Calculated properties

## AlIn<sub>2</sub>N<sub>3</sub> (#36)
r²SCAN + spin-orbit coupling results
undoped conductivity over relaxation time (900 K): 0.0022 ×10¹⁸ per Ω m s

## CaN<sub>2</sub>OW (#1)
r²SCAN + spin-orbit coupling results
remark: The undoped crystal's own electrons and holes change the coefficient by 10 μV/K or more up to 10¹⁸ per cm³ at 900 K, and the second set's often at heavier doping and lower temperature too. Those values hang on the gap, and on giving electrons and holes the same relaxation time. r2SCAN usually makes a gap too narrow. HSE06 gives these bands a gap of 1.62 eV
undoped conductivity over relaxation time (600 K): 0.00035 ×10¹⁸ per Ω m s
undoped conductivity over relaxation time (900 K): 0.018 ×10¹⁸ per Ω m s

## CuInTiS4 (Imma)
HSE06 + spin-orbit coupling results
undoped conductivity over relaxation time (c, 300 K): 9.3e-06 ×10¹⁸ per Ω m s
undoped conductivity over relaxation time (c, 600 K): 0.0073 ×10¹⁸ per Ω m s
undoped conductivity over relaxation time (c, 900 K): 0.094 ×10¹⁸ per Ω m s

## Br<sub>3</sub>CsHg (#152)
r²SCAN + spin-orbit coupling results
undoped conductivity over relaxation time (a, 900 K): 0.00063 ×10¹⁸ per Ω m s
undoped conductivity over relaxation time (c, 900 K): 0.00066 ×10¹⁸ per Ω m s

## palladium hexafluoroantimonate (#2)
r²SCAN + spin-orbit coupling results
remark: The undoped crystal's own electrons and holes change the coefficient by 10 μV/K or more up to 10¹⁹ per cm³ at 600 K and up to 10²⁰ at 900 K, and the second set's often at heavier doping and lower temperature too. Those values, of which some even have their sign reversed, hang on the gap, and on giving electrons and holes the same relaxation time. r2SCAN usually makes a gap too narrow. HSE06 gives these bands a gap of 2.87 eV; The holes are so heavy that they may hop rather than move in bands, which the calculation assumes
undoped conductivity over relaxation time (600 K): 0.0029 ×10¹⁸ per Ω m s
undoped conductivity over relaxation time (900 K): 0.052 ×10¹⁸ per Ω m s

## Ag<sub>2</sub>S<sub>4</sub>SiSn (#31)
r²SCAN + spin-orbit coupling results
undoped conductivity over relaxation time (900 K): 7.5e-05 ×10¹⁸ per Ω m s

## FeZrTe (F-43m)
HSE06 + spin-orbit coupling results
undoped conductivity over relaxation time (900 K): 0.00057 ×10¹⁸ per Ω m s

## AgBrHgS (#51)
r²SCAN + spin-orbit coupling results
undoped conductivity over relaxation time (900 K): 0.00046 ×10¹⁸ per Ω m s

## NaBeSb (P63/mmc)
HSE06 + spin-orbit coupling results
undoped conductivity over relaxation time (900 K): 0.0055 ×10¹⁸ per Ω m s

## Ag2HgGeS4 (I-42m)
r²SCAN + spin-orbit coupling results
remark: The undoped crystal's own electrons and holes change the coefficient by 10 μV/K or more up to 10¹⁸ per cm³ at 600 K and up to 10¹⁹ at 900 K, and the second set's often at heavier doping and lower temperature too. Those values, of which some even have their sign reversed, hang on the gap, and on giving electrons and holes the same relaxation time. r2SCAN usually makes a gap too narrow. HSE06 gives these bands a gap of 1.22 eV
undoped conductivity over relaxation time (a, 300 K): 6.4e-05 ×10¹⁸ per Ω m s
undoped conductivity over relaxation time (a, 600 K): 0.038 ×10¹⁸ per Ω m s
undoped conductivity over relaxation time (a, 900 K): 0.39 ×10¹⁸ per Ω m s
undoped conductivity over relaxation time (c, 300 K): 4.8e-05 ×10¹⁸ per Ω m s
undoped conductivity over relaxation time (c, 600 K): 0.027 ×10¹⁸ per Ω m s
undoped conductivity over relaxation time (c, 900 K): 0.29 ×10¹⁸ per Ω m s

## GeHgSe (#12)
HSE06 + spin-orbit coupling results
undoped conductivity over relaxation time (300 K): 74 ×10¹⁸ per Ω m s
undoped conductivity over relaxation time (600 K): 76 ×10¹⁸ per Ω m s
undoped conductivity over relaxation time (900 K): 78 ×10¹⁸ per Ω m s

## chalcopyrite copper indium selenide
r²SCAN + spin-orbit coupling results
remark: The undoped crystal's own electrons and holes change the coefficient by 10 μV/K or more up to 10¹⁹ per cm³ at 300 K, up to 10²⁰ at 600 K and up to 10²⁰ at 900 K, and the second set's often at heavier doping and lower temperature too. Those values, of which some even have their sign reversed, hang on the gap, and on giving electrons and holes the same relaxation time. r2SCAN can close a real gap
undoped conductivity over relaxation time (a, 300 K): 0.47 ×10¹⁸ per Ω m s
undoped conductivity over relaxation time (a, 600 K): 1.4 ×10¹⁸ per Ω m s
undoped conductivity over relaxation time (a, 900 K): 2.8 ×10¹⁸ per Ω m s
undoped conductivity over relaxation time (c, 300 K): 0.43 ×10¹⁸ per Ω m s
undoped conductivity over relaxation time (c, 600 K): 1.2 ×10¹⁸ per Ω m s
undoped conductivity over relaxation time (c, 900 K): 2.5 ×10¹⁸ per Ω m s

## tetragonal chalcocite (dicopper sulfide)
r²SCAN + spin-orbit coupling results
remark: The undoped crystal's own electrons and holes change the coefficient by 10 μV/K or more up to 10¹⁹ per cm³ at 900 K, and the second set's often at heavier doping and lower temperature too. Those values, of which some even have their sign reversed, hang on the gap, and on giving electrons and holes the same relaxation time. r2SCAN usually makes a gap too narrow
undoped conductivity over relaxation time (a, 600 K): 0.0019 ×10¹⁸ per Ω m s
undoped conductivity over relaxation time (a, 900 K): 0.059 ×10¹⁸ per Ω m s
undoped conductivity over relaxation time (c, 600 K): 0.0019 ×10¹⁸ per Ω m s
undoped conductivity over relaxation time (c, 900 K): 0.059 ×10¹⁸ per Ω m s

## AuLaSTe (#166)
r²SCAN + spin-orbit coupling results
remark: The undoped crystal's own electrons and holes change the coefficient by 10 μV/K or more up to 10¹⁹ per cm³ at 300 K, up to 10²⁰ at 600 K and up to 10²⁰ at 900 K, and the second set's often at heavier doping and lower temperature too. Those values, of which some even have their sign reversed, hang on the gap, and on giving electrons and holes the same relaxation time. r2SCAN can close a real gap
undoped conductivity over relaxation time (300 K): 2.1 ×10¹⁸ per Ω m s
undoped conductivity over relaxation time (600 K): 4.8 ×10¹⁸ per Ω m s
undoped conductivity over relaxation time (900 K): 7.4 ×10¹⁸ per Ω m s

## AuITe (#14)
r²SCAN + spin-orbit coupling results
remark: The undoped crystal's own electrons and holes change the coefficient by 10 μV/K or more up to 10¹⁸ per cm³ at 600 K and up to 10¹⁹ at 900 K, and the second set's often at heavier doping and lower temperature too. Those values hang on the gap, and on giving electrons and holes the same relaxation time. r2SCAN usually makes a gap too narrow. HSE06 gives these bands a gap of 1.15 eV
undoped conductivity over relaxation time (best conducting, 600 K): 0.0031 ×10¹⁸ per Ω m s
undoped conductivity over relaxation time (best conducting, 900 K): 0.081 ×10¹⁸ per Ω m s
undoped conductivity over relaxation time (second, 600 K): 0.0030 ×10¹⁸ per Ω m s
undoped conductivity over relaxation time (second, 900 K): 0.077 ×10¹⁸ per Ω m s
undoped conductivity over relaxation time (third, 600 K): 0.0012 ×10¹⁸ per Ω m s
undoped conductivity over relaxation time (third, 900 K): 0.037 ×10¹⁸ per Ω m s

## LiAs (P21/c)
HSE06 + spin-orbit coupling results
undoped conductivity over relaxation time (600 K): 0.00060 ×10¹⁸ per Ω m s
undoped conductivity over relaxation time (900 K): 0.025 ×10¹⁸ per Ω m s

## GaSe<sub>2</sub> (#1)
HSE06 + spin-orbit coupling results
undoped conductivity over relaxation time (best conducting, 900 K): 0.0013 ×10¹⁸ per Ω m s
undoped conductivity over relaxation time (second, 900 K): 0.00051 ×10¹⁸ per Ω m s
undoped conductivity over relaxation time (third, 900 K): 0.00027 ×10¹⁸ per Ω m s

## CZSiS (#31)
r²SCAN + spin-orbit coupling results
undoped conductivity over relaxation time (a, 900 K): 0.00014 ×10¹⁸ per Ω m s
undoped conductivity over relaxation time (b, 900 K): 5.5e-05 ×10¹⁸ per Ω m s
undoped conductivity over relaxation time (c, 900 K): 6.8e-05 ×10¹⁸ per Ω m s

## La3Ga4Cl (I4/mcm)
r²SCAN + spin-orbit coupling results
remark: The undoped crystal's own electrons and holes change the coefficient by 10 μV/K or more up to 10²¹ per cm³ at 300 K, up to 10²¹ at 600 K and up to 10²¹ at 900 K, and the second set's often at heavier doping and lower temperature too. Those values, of which some even have their sign reversed, hang on the overlap, and on giving electrons and holes the same relaxation time. r2SCAN can close a real gap. HSE06 gives these bands no gap
undoped conductivity over relaxation time (a, 300 K): 120 ×10¹⁸ per Ω m s
undoped conductivity over relaxation time (a, 600 K): 120 ×10¹⁸ per Ω m s
undoped conductivity over relaxation time (a, 900 K): 120 ×10¹⁸ per Ω m s
undoped conductivity over relaxation time (c, 300 K): 160 ×10¹⁸ per Ω m s
undoped conductivity over relaxation time (c, 600 K): 160 ×10¹⁸ per Ω m s
undoped conductivity over relaxation time (c, 900 K): 150 ×10¹⁸ per Ω m s

## BaRh2Si9 (C2/c)
HSE06 + spin-orbit coupling results
undoped conductivity over relaxation time (300 K): 0.0045 ×10¹⁸ per Ω m s
undoped conductivity over relaxation time (600 K): 0.32 ×10¹⁸ per Ω m s
undoped conductivity over relaxation time (900 K): 1.7 ×10¹⁸ per Ω m s

## Bi<sub>3</sub>CuS<sub>5</sub> (#12)
r²SCAN + spin-orbit coupling results
remark: The undoped crystal's own electrons and holes change the coefficient by 10 μV/K or more up to 10¹⁹ per cm³ at 300 K, up to 10²⁰ at 600 K and up to 10²⁰ at 900 K, and the second set's often at heavier doping and lower temperature too. Those values, of which some even have their sign reversed, hang on the gap, and on giving electrons and holes the same relaxation time. r2SCAN usually makes a gap too narrow. HSE06 gives these bands a gap of 0.38 eV
undoped conductivity over relaxation time (third, 300 K): 0.14 ×10¹⁸ per Ω m s
undoped conductivity over relaxation time (third, 600 K): 0.52 ×10¹⁸ per Ω m s
undoped conductivity over relaxation time (third, 900 K): 0.89 ×10¹⁸ per Ω m s

## BiCuO<sub>3</sub> (#62)
r²SCAN + spin-orbit coupling results
remark: The undoped crystal's own electrons and holes change the coefficient by 10 μV/K or more up to 10¹⁸ per cm³ at 600 K and up to 10²⁰ at 900 K, and the second set's often at heavier doping and lower temperature too. Those values, of which some even have their sign reversed, hang on the gap, and on giving electrons and holes the same relaxation time. r2SCAN usually makes a gap too narrow
undoped conductivity over relaxation time (600 K): 0.0073 ×10¹⁸ per Ω m s
undoped conductivity over relaxation time (900 K): 0.15 ×10¹⁸ per Ω m s

## BaCaTe<sub>3</sub>Zn (#63)
HSE06 + spin-orbit coupling results
undoped conductivity over relaxation time (a, 900 K): 0.00015 ×10¹⁸ per Ω m s
undoped conductivity over relaxation time (b, 900 K): 5.6e-05 ×10¹⁸ per Ω m s
undoped conductivity over relaxation time (c, 900 K): 5.4e-05 ×10¹⁸ per Ω m s

## FeP<sub>4</sub>Ru (#10)
r²SCAN + spin-orbit coupling results
remark: The undoped crystal's own electrons and holes change the coefficient by 10 μV/K or more up to 10¹⁹ per cm³ at 600 K and up to 10²⁰ at 900 K, and the second set's often at heavier doping and lower temperature too. Those values hang on the gap, and on giving electrons and holes the same relaxation time. r2SCAN usually makes a gap too narrow. HSE06 gives these bands a gap of 1.11 eV
undoped conductivity over relaxation time (best conducting, 300 K): 0.00041 ×10¹⁸ per Ω m s
undoped conductivity over relaxation time (best conducting, 600 K): 0.15 ×10¹⁸ per Ω m s
undoped conductivity over relaxation time (best conducting, 900 K): 1.3 ×10¹⁸ per Ω m s
undoped conductivity over relaxation time (second, 300 K): 0.00028 ×10¹⁸ per Ω m s
undoped conductivity over relaxation time (second, 600 K): 0.10 ×10¹⁸ per Ω m s
undoped conductivity over relaxation time (second, 900 K): 0.97 ×10¹⁸ per Ω m s